Calculated properties

hybrid DFT (HSE06) predicts that half-Heusler GaPtTa has a calculated minimum direct energy gap of 1.643 eV.
In the lab, PbSe (rocksalt, Fm-3m) shows a smallest direct gap of 0.29 eV (300 K, direct). LC-ωPBE predicts that hexagonal PbSe [P63mc, #186] has a calculated minimum direct energy gap of 3.935 eV.
hybrid DFT (HSE06) gives tetragonal Y2Sr2O5 [P4/mmm, #123] a calculated minimum direct energy gap of 3.918 eV and a median ħω of optical transitions of 9.380 eV.
r2SCAN+rVV10 gives monoclinic LiLuCaS3 [C2/m, #12] a calculated minimum direct energy gap of 2.150 eV.
hybrid DFT (HSE06) gives the (11-20) face of trigonal RhBaO6I [P312, #149] (10.5 Å film) a calculated minimum direct energy gap of 2.378 eV.
hybrid DFT (HSE06) gives hexagonal WSi2 (-0.5% uniaxial strain along [1-100]) a calculated minimum direct energy gap of 1.155 eV.
r2SCAN-L gives InAl5As3P3 [P3m1] a calculated minimum direct energy gap of 1.478 eV.
DFT (r2SCAN) gives trigonal ordered In0.5Al0.5As [P3m1, #156] (-3% biaxial strain in the (11-20) plane) a calculated minimum direct energy gap of 1.238 eV.